formula	space group	system	expt.	functional	remark	result
monoclinic HfO2	P21/c	Al on Hf's site next to Y on Hf's site	-	HSE	-	magnetic moment (q = -2) 0 μ_B
AlKSi3O8	P-1, triclinic	-	cohesive energy = 5.8108 eV per atom (microcline, 298 K, thermochemical), density = 2.57 g/cm³ (microcline, 293 K)	r²SCAN	-	E above hull 0.0 meV atom⁻¹; cohesive energy 6.21 eV atom⁻¹; density ρ 2.54 g/cc
Cu3Pt9B5	P-62m, hexagonal	-	-	r²SCAN with spin–orbit coupling	The undoped crystal's own electrons and holes change the coefficient by 10 μV/K or more up to 10²¹ per cm³ at 300 K, up to 10²¹ at 600 K and up to 10²¹ at 900 K, and the second set's often at heavier doping and lower temperature too. Those values, of which some even have their sign reversed, hang on the overlap, and on giving electrons and holes the same relaxation time. r2SCAN can close a real gap. HSE06 gives these bands no gap	undoped Seebeck coefficient at 300 K in the density-of-states scattering model -16 μV K⁻¹; undoped Seebeck coefficient at 600 K in the density-of-states scattering model -26 μV K⁻¹; undoped Seebeck coefficient at 900 K in the density-of-states scattering model -32 μV K⁻¹
LaSiBO5	P31, trigonal	-	-	HSE	-	clamped-ion dielectric permittivity ε(∞) 3.14; optical index n 1.77; optical anisotropy Δn 0.017; reflectivity below the band gap 0.078; electronic polarizability α_e 9.18 Å³ per formula unit
B2SO6	Ibam, orthorhombic	-	-	r²SCAN	-	c_V(298 K) 0.800 J g⁻¹ K⁻¹
inverse spinel SnZn2O4	Imma, orthorhombic	-	-	r²SCAN	-	magnetization M 0.00 Bohr magnetons per atom
Ga2Mn2La	I4/mmm, tetragonal	-	-	PET-OMat-S (machine-learned potential)	not the ground state	enthalpy of formation -0.23 eV atom⁻¹
WMoGe2As2	Cm	temperature: 300	-	HSE	-	four-phonon scattering rate normalized to the total rate for heat-carrying phonons at 300 K (BTE at the HSE06 level) 2.7 %; phonon mean-free-path at a normalised accumulated thermal conductivity of 0.5 at 300 K (Peierls–Boltzmann equation, HSE06) 82.7 nm; HSE06 gain in phonon thermal conductivity at 300 K on removing isotope scattering 7.9 %
AlBiBa2O6	Fm-3m, cubic	for T = 300 K	-	r²SCAN	-	phonon thermal conductivity 5.4 W/(m·K); isotopically pure κ_ph 5.4 W/(m·K); phonon thermal conductivity for a grain size of 100 nm 4.2 W/(m·K); lattice thermal diffusivity (D_lat) 2.1 mm²/s; C_V 2.57 MJ/(m³ K); C_v-weighted anharmonic phonon linewidth as % of frequency 3.1
Sn2PtS3Se3	P3m1, trigonal	-	-	SCAN+rVV10	-	enthalpy of formation -0.45 eV atom⁻¹
BSiPN4	R3, rhombohedral	-	-	optPBE-vdW	-	theoretical bandgap 4.23 eV
SnPd15Sc4	P4/mmm, tetragonal	-	-	r²SCAN	-	number of electrons in occupied 5p states per Sn atom 2.4; E_F-referenced center of mass of the occupied Sn 5p partial DOS -4.32 eV